Simulation summary

1. hexagonal HfRuP: PBEsol+DMFT electronic specific heat coefficient 5.511 mJ/(mol K²)